Calculated properties

1. monoclinic Cs2O8W (P21/c): r²SCAN+rVV10, averaged at 300 K average effective mass of holes 33.88 m₀
2. CuHg2GaS4 (I-4): r²SCAN, averaged at 300 K, over all directions average effective mass of holes 0.95 m₀